At the vdW-DF2 level, SiHBr3 in P6_3 shows a unit cell volume (10 atoms) of 314.5 Å³. At the PET-MAD-S 1.6 (machine-learned potential) level, TaC in R3m shows a volume of the conventional unit cell (hexagonal axes, Z = 33) of 922.4 Å³ and a volume per atom of 13.98 Å³. At the PBE level, K3TaSe4 in P-43m shows a unit cell volume of 525.6 Å³ and a number of atoms in the cell of 8. According to PBE+U, Co2PbSb3O8 in Ama2 has a conventional cell volume (56 atoms) of 901.0 Å³. According to r²SCAN+rVV10, AuAlS2 in C2/c has a cell volume V (Z = 4) of 402.7 Å³. At the PET-OMat-S+D3(BJ) (machine-learned potential) level, LiScTe2 in R3m shows a volume of the conventional unit cell (hexagonal axes, Z = 3) of 382.3 Å³ and a volume per atom of 31.86 Å³. At the LDA level, Si7Ge9 in P3m1 shows a cell volume of 331.6 Å³ and a number of formula units Z of 1. According to PBE, α-CdSO4 has a cell volume of 156.7 Å³ and a number of formula units Z of 2. At the r2SCAN level, CaAgBi in P4/nmm shows a cell volume V (6 atoms) of 161.4 Å³. At the r²SCAN+D3(BJ)-ATM level, CuAl3As2Te2 in P-4m2 shows a unit cell volume of 197.9 Å³, a number of formula units Z of 1 and a volume per atom of 24.74 Å³. At the LDA level, Cd2PbS2Te in P3m1 shows a conventional cell volume of 178.4 Å³ and a number of atoms in the cell of 6. At the PBEsol level, MgCd3Te2S2 in Fmm2 shows a volume of the unit cell of 918.2 Å³ and a number of atoms in the cell of 32. At the r2SCAN level, Ti3PtSi4 in Pm shows a cell volume of 118.1 Å³ and a number of atoms in the cell of 8. According to optB88-vdW, Y6Al2O in Fm-3m has a unit cell volume (36 atoms) of 865.2 Å³. According to PET-MAD-S 1.6+D3(BJ) (machine-learned potential), SnSSe in P6_3mc has a unit cell volume of 146.5 Å³ and a number of formula units Z of 2. At the PET-OMat-S (machine-learned potential) level, Sn3Si5 in Amm2 shows a cell volume V of 410.8 Å³ and a number of formula units Z of 2. At the optB86b-vdW level, jeppeite (K2Ti6O13) in C2/m shows a unit cell volume (42 atoms) of 533.8 Å³ and a volume per atom of 12.71 Å³. According to r2SCAN, beta-SnWO4 has a cell volume V (Z = 4) of 401.3 Å³. According to r2SCAN, Ta2NbGeSi5 in C2 has a unit-cell volume of 265.0 Å³ and a number of formula units Z of 2. At the PBE level, In2AlGaO6 in R3 shows a conventional cell volume (hexagonal axes) of 336.4 Å³, a number of atoms in the cell of 30 and a volume per atom of 11.21 Å³. At the r²SCAN+rVV10 level, CsLi2(NH2)3 in Cmcm shows a unit cell volume of 508.3 Å³, a number of atoms in the cell of 48 and a volume per atom of 10.59 Å³. According to r²SCAN+rVV10, InAsTe3 in R3m has a unit cell volume (hexagonal axes, Z = 3) of 490.3 Å³. At the PBE+D3(BJ) level, ordered AlSe0.5S0.5 in R3m shows a unit cell volume (hexagonal axes, 12 atoms) of 275.3 Å³. At the HSEsol level, Sr2CuIrIn4 in Amm2 shows a conventional cell volume of 374.8 Å³ and a number of atoms in the cell of 16. According to r2SCAN, La2Ag2In in Cmmm has a volume of the conventional unit cell of 267.3 Å³, a number of atoms in the cell of 10 and a volume per atom of 26.73 Å³. At the PBE+D3 level, FeAl in Pm-3m shows a unit-cell volume of 23.00 Å³ and a number of atoms in the cell of 2. At the r²SCAN+rVV10 level, K4ThSe4 in C2/m shows a unit cell volume (Z = 2) of 655.0 Å³. According to r²SCAN+rVV10, ordered K0.5Na0.5Cl in R-3m has a unit cell volume (hexagonal axes, 12 atoms) of 308.3 Å³ and a volume per atom of 25.69 Å³. At the LDA level, Cu2CdGeSe3Te in Cm shows a cell volume V of 375.3 Å³ and a number of atoms in the cell of 16. At the r²SCAN+SOC level, CaMgPt2Al in I-4m2 shows a volume of the conventional unit cell (10 atoms) of 193.8 Å³. According to PBEsol, HgZnSeTe in R3m has a volume of the unit cell (hexagonal axes) of 339.0 Å³ and a number of formula units Z of 3. According to r2SCAN, RhAl5 in I4/mcm has a unit cell volume (24 atoms) of 393.6 Å³.